First-principles data

We ran r²SCAN on B1 Ca3 O3 P1 [P63/mmc] and found that its mean Bader basin volume (Ca) is 13.5 Å³, its mean Bader basin volume (B) is 1.6 Å³, its mean Bader basin volume (P) is 45.2 Å³ and its mean Bader basin volume (O) is 14.7 Å³. We ran r²SCAN+rVV10 on Cs3 Np1 Pb2 S6 [C2/m] and found that its electron density of states mass is 9.4 m_e, its effective density of conduction states at 300 K is 7.2e+20 per cm³, its distance to the next conduction band of its spin is 0.00 eV, its hole mass is 2.3 m_e, its hole density of states mass is 4.0 m_e and its effective density of valence states at 300 K is 2e+20 per cm³. We ran r²SCAN on La1 S3 Y1 [Pnma] (at 300 K) and found that its median speed (heat carriers along the worst direction) is 2.1 km/s and its median lifetime (heat carriers along the worst direction) is 9.7 ps. When zinc-blende AlSb is calculated with r²SCAN+rVV10, the largest acousto-optic figure of merit for longitudinal sound is 34.28 10⁻¹⁵ s³/kg, the largest Brillouin figure n⁷p²/ρv is 129 10⁻⁹ m² s/kg, the change of the mean refractive index with pressure is -15.80 10⁻³ per GPa and the largest stress-optic coefficient is 31.3 per TPa. We ran r²SCAN+rVV10 on F10 Sb1 V1 [P-1] and found that its energy above hull is 0.0 meV/atom, its cohesive energy is 4.09 eV/atom, its density is 3.52 g/cm³ and its formation energy with spin-orbit coupling is -2.701 eV/atom. We ran r²SCAN with HSE06 band edges on a Se-on-Zn antisite (Se_Zn) in Be1 Se2 Zn1 [I-42d] and found that its emission width at 300 K (hole capture at charge -1) is 0.51 eV. When Ga2 O5 Ti1 [P21] is calculated with r²SCAN, the strongest Raman line is 843 cm-1, the strongest Raman line percent of area is 11, the strongest Raman line efficiency is 81 ×10⁻⁹ per cm per sr, the total Raman efficiency is 760 ×10⁻⁹ per cm per sr and the mean electronic permittivity is 4.32. When BaZn2(BO3)2 [P212121] (at 300 K) is calculated with r²SCAN, the frequency below which heat is carried in 100 nm grains (50%) is 43 cm-1 and the frequency below which heat is carried in 100 nm grains (90%) is 138 cm-1.